Calculated properties

Calculations on Ga3BP4 (space group P-43m) with PET-MAD-S 1.6 (machine-learned potential) yield a cell volume V of 142.2 Å³ and a number of formula units Z of 1. With PBE+D3(BJ), we obtain for ordered Cd0.5Zn0.5O (space group R3m) a cell volume V (hexagonal axes, 12 atoms) of 171.1 Å³. With r2SCAN+rVV10, we obtain for Pt2Te2Se (space group R-3m) a cell volume V (hexagonal axes, Z = 6) of 683.7 Å³. Calculations on AuIn (space group Pm) with DFT (PBEsol) yield a cell volume V of 210.2 Å³, a number of atoms in the cell of 10 and a volume per atom of 21.02 Å³. With HISS, we obtain for V2MoAl (space group Immm) (remark: doubtful: it relaxed to a cell whose proportions differ from the given one's by over 8%) a cell volume V of 111.0 Å³ and a number of atoms in the cell of 8. With r2SCAN meta-GGA, we obtain for CaLa3Sn2 (space group P-3m1) a cell volume V (Z = 1) of 192.1 Å³. With r2SCAN meta-GGA, we obtain for Nd3Cu4Ge4 (space group Immm) a cell volume V of 412.9 Å³ and a number of formula units Z of 2. With r2SCAN+rVV10, we obtain for MgAl2Se4 (space group R-3m) a cell volume V (hexagonal axes, 21 atoms) of 445.0 Å³.